Computed values

TaN(10-10) [P-62m]/IrGe(001) junction / r2SCAN+rVV10 / work of separation (WoS) 3.29 J m-2 / shortest interatomic distance across the interface 1.95 angstrom
IrO2(101)/hexagonal CdSe(10-10) junction / r2SCAN+rVV10 (remark: this method failed a lab check: work of separation) / work of separation (WoS) 1.01 J m-2
P63/mmc Ho(10-10) on R-3 ZnSnF6(01-12) / r2SCAN+rVV10 (remark: this method failed a lab check: work of separation) / work of separation (WoS) 7.63 J m-2
BL CrCl3 / r2SCAN+rVV10 / reversible work of separation per unit interface area 0.197 J m-2 / interlayer shear force constant per unit area 10.6 GPa/nm / z_min(upper-layer nuclei) − z_max(lower-layer nuclei) 3.102 angstrom
MgTe2O5(010)/Ba2PbO4(112) junction / r2SCAN+rVV10 / work of separation (WoS) 1.36 J m-2 / shortest interatomic distance across the interface 1.98 angstrom / interface dipole 1.40 eV
Pd(111)/hexagonal BN(0001) junction / r2SCAN+rVV10 (remark: this method failed a lab check: work of separation) / work of separation (WoS) 0.65 J m-2
TmAu(100)/Hf(10-10) junction, fit 3 / r2SCAN+rVV10 / work of separation (WoS) 3.32 J m-2 / shortest interatomic distance across the interface 2.62 angstrom / junction contact potential 0.546 eV
Rb2O(100)/MgSe(100) junction / r2SCAN+rVV10 / work of separation (WoS) 0.240 J m-2 / shortest interatomic distance across the interface 3.48 angstrom / interface dipole -1.15 eV
tetragonal MoO2(101)/ZrW2(110) junction, fit 2 / r2SCAN+rVV10 / work of separation (WoS) 4.26 J m-2 / shortest interatomic distance across the interface 1.95 angstrom
BaNb4O6(100)/RbTmO2(0001) junction / r2SCAN+rVV10 (remark: this method failed a lab check: work of separation) / work of separation (WoS) 0.25 J m-2
P-6m2 TaN(10-11) on Pnma TiB(101), fit 3 / r2SCAN+rVV10 / work of separation (WoS) 4.26 J m-2 / shortest interatomic distance across the interface 2.27 angstrom / junction contact potential 0.0253 eV
SrCN2(01-12)/AlGaN2(100) [wurtzite (11-20)] junction / r2SCAN+rVV10 / work of separation (WoS) 1.06 J m-2 / shortest interatomic distance across the interface 1.92 angstrom / interface dipole -1.48 eV